First-principles data

HSE06 gives Co3FeS8 (space group R-3) a theoretical band gap of 0.0 eV. AK13 gives sinoite (disilicon dinitride oxide) (-1.5% uniaxial strain along [001], other dimensions held) a theoretical band gap of 7.1 eV. HSE06 predicts that skutterudite iridium triantimonide has a theoretical band gap of 0.7 eV. DSH predicts that Zn₄SeTe₂S (space group No. 8) has a theoretical band gap of 2.1 eV.